Calculated properties

ordered Hf<sub>0.5</sub>Zr<sub>0.5</sub>S<sub>2</sub> in R-3m
functional: PBE
conventional cell volume (hexagonal axes): 348.9 Å³
number of atoms in the cell: 18
volume per atom: 19.39 Å³

Ta-Ti-V-Cu compound TaTiVCu in Ama2
functional: PBEsol
conventional cell volume: 233.2 Å³
number of formula units Z: 4